Simulation summary

Within HSE06, the Fe-Ir compound Fe₃Ir (space group Pm3̄n) (remark: another spin order may be lower) is found to have a magnetic moment per formula unit of 10.06 μB.

As2O3 (space group Fdd2) was studied in r2SCAN+D4, where its net magnetic moment equals 0.00 μB per formula unit.

Within r²SCAN, sodium thallium lanthanum selenide (Na₃TlLa₄Se₈) (space group R3̄m) is found to have a total magnetic moment of 0.00 μB/formula unit.

calcium iron hafnium oxide (CaFe₂HfO₆) (space group R32) was studied in r²SCAN (remark: another spin order may be lower), where its magnetic moment per formula unit equals 8.42 μB.

the Lu-Co-In compound Lu₅Co₂In₄ (space group Pbam) was studied in PBE, where its total magnetic moment per formula unit equals 0.00 μB.

the Fe-Pd-Pt-Ni compound FePd₂PtNi₄ (space group Pmmm) was studied in BEEF-vdW (remark: another spin order may be lower), where its total magnetic moment equals 6.44 μB/formula unit.

the Fe-Al-Ni compound Fe₃AlNi₂ (space group P3m1) was studied in r2SCAN+rVV10 (remark: another spin order may be lower), where its magnetic moment equals 9.35 μB per formula unit.

Tl3MnCl5 (space group P63/mcm) was studied in r2SCAN+U, where its magnetic moment equals 0.00 μB per formula unit.

scandium titanium carbide (Sc₂Ti₂C₃) (space group R3̄m) was studied in r²SCAN (remark: the magnetic order is undecided), where its magnetic moment equals 0.00 μB/formula unit.

Within r²SCAN, the Gd-Th-Bi compound GdThBi₂ (space group R3̄m) is found to have a total spin moment of 0.00 μB per formula unit.

NiMnO₂F₂ (space group Cmmm) was studied in HSE06 (remark: not the ground state), where its magnetic moment equals 5.00 μB per formula unit.

NaTaB₂O₆ (space group Pmn2₁) was studied in HSE06, where its total magnetic moment per formula unit equals 0.00 μB.

Within LAK, strontium rhodium oxide (Sr₂RhO₄) (space group I4/mmm) is found to have a net moment of 1.04 μB/formula unit.

rubidium bismuth bromide (Rb₃BiBr₆) (space group R3̄) was studied in r2SCAN+rVV10, where its net magnetic moment equals 0.00 μB per formula unit.

the Mn-Co-Pd compound MnCoPd₂ (space group Pmmm) was studied in PBE (remark: another spin order may be lower), where its total magnetic moment equals 6.34 μB/formula unit.

magnesioferrite (MgFe₂O₄) was studied in r²SCAN, where its net magnetic moment per f.u. equals 0.00 μ_B.

cesium iron titanium oxide (CsFeTiO₄) (space group Cc) was studied in r²SCAN, where its total spin moment equals 0.00 μB per formula unit.

VNb2TaO8 (space group Cmmm) was studied in HSE06 (remark: another spin order may be lower), where its net magnetic moment equals 3.84 μB per formula unit.

beryllium aluminum telluride (BeAl₄Te₇) (space group P2₁) was studied in HSEsol, where its net moment equals 0.00 μB/formula unit.

Within r²SCAN, tungsten boride (WB₂) (space group Pmmn) is found to have a net moment of 0.00 μB/formula unit.

the Dy-Mg-In compound Dy₃MgIn (space group Cmcm) was studied in r²SCAN (remark: 4f moments left out; the magnetic order is undecided), where its total magnetic moment equals 0.00 μB per formula unit.

the Ir-Sn compound Ir₂Sn (space group Pnma) was studied in PBE, where its total spin moment equals 0.00 μB per formula unit.

Within HISS, lithium iridium oxide (Li₃IrO₄) (space group Cmmm) (remark: not the ground state) is found to have a total spin moment per formula unit of 2.0 μB.

NH₄CaCl₃ (space group Pmc2₁) was studied in r²SCAN, where its net magnetic moment per f.u. equals 0.00 μ_B.

Within r²SCAN, VTe2 (space group R3m) (remark: other calculations of this phase find no net moment) is found to have a total spin moment per formula unit of 1.00 μB.

Within r2SCAN+rVV10, sodium lanthanum sulfide (NaLa₅S₈) (space group I4̄) is found to have a net magnetic moment of 0.00 μB per formula unit.

Ca3Ni7Cu2 (space group R-3m) was studied in PBE, where its total spin moment per formula unit equals 0.00 μB.

the Mg-Zn-Ga compound Mg₃Zn₂Ga₃ (space group Cmcm) was studied in r²SCAN, where its magnetic moment per formula unit equals 0.00 μB.

Within r²SCAN, FeIr (space group P4/nmm) is found to have a net magnetic moment of 0.00 μB/formula unit.

scandium manganese gold carbide (Sc₂MnAuC) (space group P4/mmm) was studied in r²SCAN, where its net moment equals 0.00 μB/formula unit.

CoZn (space group C2221) was studied in r²SCAN, where its magnetic moment equals 1.7 μB/formula unit.

Within r²SCAN, CaCu4Sn (space group F-43m) is found to have a magnetic moment per formula unit of 0.00 μB.